Computed values

formula	symmetry	system	theory	remark	result	observed
CuMnRh2	P4/mmm	-	DFT-r2SCAN	-	interband imaginary permittivity ε″ at 3 eV 18; interband imaginary permittivity ε″ at 5 eV 5.8	-
CrN3Ti2	I4/mmm	(001) biaxial strain, ε = -0.75%	DFT-PBEsol	-	cell volume per atom 8.9 Å^3/atom	-
lead titanate	C2/c	Nb_Ti, Wyckoff position 4e at (0, 0.7, 0.25)	DFT-HSE06	-	transition level ε(1+/0) measured from the VBM 3.35 eV; transition level ε(1+/0) measured down from the CBM 0.51 eV; transition level ε(0/1−) measured from the VBM 3.67 eV; transition level ε(0/1−) measured down from the CBM 0.18 eV	-
CaLa2RuSr	P4/mmm	-	DFT-r2SCAN	-	heat of formation -0.14 eV atom⁻¹	-
BaZnAlF7	P21/c	-	DFT-r2SCAN	-	single-crystal elastic constant C44 37.5 GPa; single-crystal elastic constant C55 36.2 GPa; single-crystal elastic constant C66 21.2 GPa; single-crystal elastic constant C15 13.7 GPa; single-crystal elastic constant C25 7.7 GPa; single-crystal elastic constant C35 4.3 GPa	-
Al5Ba2InSr3	P-6m2	-	DFT-r2SCAN	-	interband imaginary permittivity ε″ at 3 eV 11; interband imaginary permittivity ε″ at 5 eV 4.4	-
Cu2HfZn10	Fmmm	-	DFT-r2SCAN	-	single-crystal elastic constant C11 174 GPa; single-crystal elastic constant C12 76.8 GPa; single-crystal elastic constant C13 81.0 GPa; single-crystal elastic constant C22 197 GPa; single-crystal elastic constant C23 87.8 GPa; single-crystal elastic constant C33 186 GPa	-
Au3In3Sr(010) slab	Pmmn	SrAuIn termination above In	DFT-r2SCAN	-	work function φ 3.39 eV	-
C2H8ClN5O	P-1	-1.5% uniaxial deformation along [001]	HSE06+D3(BJ)	-	theoretical smallest valence-to-conduction band gap at the same k-point 6.001 eV; hole effective mass (harmonic mean over directions) 4.262 mₑ	-
molybdenite (molybdenum disulfide)	P6_3/mmc	V_Mo–V_S complex	DFT-HSE06	a lower state of v_Mo–v_S(-1) may be missing	total spin moment for q = -1 1 μB	-
As2CaNi2Y	P-3m1	-	DFT-r2SCAN	-	cell volume per atom 18.7 Å^3/atom	-
BrI2La	Cmcm	(010) biaxial strain, ε = -1.5%	HSE06+D3	-	theoretical smallest valence-to-conduction band gap at the same k-point 3.299 eV; strain energy Es 3.574 meV/atom; average of the two in-plane principal stresses (tension taken as positive) -1.048 GPa	-
Ni3Co4Al	P4/mmm	-	PBEsol+DMFT	-	maximum PM-phase persistent d-shell moment 0.901 μB; maximum instantaneous local moment of a d shell 1.623 μB; quasiparticle mass renormalisation 2.362	-
In	I4/mmm	-	BLYP	from a calculation that gave no moduli	elastic stiffness coefficient c11 31.9 GPa; elastic stiffness coefficient c12 18.2 GPa; elastic stiffness coefficient c13 21.9 GPa; elastic stiffness coefficient c33 23.0 GPa; elastic stiffness coefficient c44 0.5 GPa; elastic stiffness coefficient c66 2.8 GPa	C11 = 44.5 GPa (single crystal, 293 K), C12 = 39.44 GPa (tetragonal), C13 = 41.2 GPa (tetragonal, single crystal), C33 = 45.15 GPa (tetragonal, single crystal, 300 K, adiabatic), C44 = 6.55 GPa (single crystal, 293 K), C66 = 12.2 GPa (single crystal, 293 K)
Bi2O2S3Sr2	C2/m	-	HISS	-	theoretical smallest valence-to-conduction band gap at the same k-point 2.432 eV	-
AgIn3Y8	P6_3mc	-	DFT-r2SCAN	-	avg. Bader charge (Y) 1.27 e; avg. Bader charge (Ag) -2.75 e; avg. Bader charge (In) -2.46 e	-